Within r2SCAN, Nb4WB6 [Cmmm] is found to have a ΔH$_{f}$ of -0.7 eV per atom.

Sc2Fe3Ir [P63/mmc] was studied in r2SCAN, where its minimum Fe–Fe interatomic distance equals 2.44 Å, its nearest-neighbour bond length d(Fe–Ir) equals 2.57 Å and its nearest-neighbour bond length d(Sc–Ir) equals 2.93 Å.

Within r²SCAN+rVV10 with HSE06 band edges, ZrO$_{2}$(001) (P4$_{2}$/nmc) on Cu$_{2}$HgSiTe$_{4}$(110) (I$\bar{4}$2m) is found to have a valence band offset of the film with respect to the substrate of -3.57 eV and a conduction band offset of the film with respect to the substrate of 1.43 eV.

Within HSE06, corrected for spin-orbit coupling, orthorhombic aluminium tungstate is found to have a calculated VBM–CBM gap of 6.2 eV.

Within r2SCAN, Hf2PdSb3 [P-4m2] is found to have a V$_{zz}$(Hf) of -1.72 ×10²¹ V/m², a η of the EFG at Hf of 0.62, an abs(C$_{Q}$) for Hf of 140 MHz, a position of the highest-frequency peak in the hafnium NQR spectrum of 28.9 MHz, a V$_{zz}$(Pd) of 9.11 ×10²¹ V/m² and a η of the EFG at Pd of 0.00.

HfZrAu$_{10}$Ag$_{4}$ [Cmmm, orthorhombic] was studied in vdW-DF-cx (remark: doubtful: it includes the strain energy of another functional's geometry), where its mixing energy relative to ZrAu$_{5}$Ag$_{2}$ and HfAu$_{5}$Ag$_{2}$ in the I4/mmm structure equals -0.198 meV atom⁻¹.

Within revM11, Mg$_{2}$CrTaN$_{4}$ [P2/m, monoclinic] (+1.5% strain applied along the [100] axis) is found to have a magnetization M of 0.0 μB per atom.

Within r2SCAN, AuF (gold monofluoride) [I4$_{1}$/amd, tetragonal] is found to have a basal-plane hole effective mass of 1.9 m0 and a hole effective mass along [001] of 1.5 m0.

A (20$\bar{3}$) slab of Bi$_{3}$Mn$_{2}$SbSeS$_{7}$ [Cm, monoclinic] was studied in r²SCAN+rVV10, where its surface energy γ equals 0.5 J/m2.

ZnLa2N2 [I4/mmm] was studied in WC, where its density of electronic states g(E) within roughly 0.4 eV on either side of the Fermi level equals 0.344 states/eV per atom.

Within Stillinger-Weber (force field), Zn6Se4TeS [C222] is found to have a minimum optical phonon frequency ω$_{min}$ at the Γ point (imaginary modes negative) of 91.10 cm-1.

Na$_{2}$Pt$_{3}$O$_{8}$ [C2/m, monoclinic] was studied in r2SCAN, where its unsigned on-site spin magnetic moment (Pt, w/ SOC) equals 0.21 μB and its total spin magnetic moment with spin-orbit coupling equals 1.91 μB per formula unit.

Within HSE06, the (100) surface of Ti2Ta2Zn [Fmmm] (6.9 Å film) (remark: doubtful: it includes the strain energy of another functional's geometry) is found to have a surface energy γ of 2.2 J/m2.

Within r2SCAN, Pd6AuTe [Fm-3m] is found to have a 450 nm reflectance of 56 %, a 550 nm reflectance of 59 %, a 633 nm reflectance of 61 % and a 650 nm reflectance of 61 %.

Within r²SCAN+rVV10, Zn$_{3}$TeS$_{2}$ [Cmc2$_{1}$, orthorhombic] is found to have a mass per unit volume of 4.89 g/cm3, a signed distance to the hull of all other phases (positive above) of 35 meV atom⁻¹ and a crystal binding energy relative to isolated atoms of 3.08 eV per atom.

The (100) surface of K3Pb5ThF17 [P1] was studied in r2SCAN, where its surface energy γ equals 0.4 J/m2.